Calculated properties

aragonite CaCO3 by hybrid DFT (HSE06) -> calculated Eg 6.22 eV